First-principles data

r2SCAN predicts that the (11-21) surface of C40 VSi2 (space group P6422) has an E_surf of 2.05 J/m2. BEEF-vdW gives the (010) surface of BaN3Cl (space group P21/m) (8.9 Å film) (remark: doubtful: it includes the strain energy of another functional's geometry) an E_surf of 0.35 J/m2.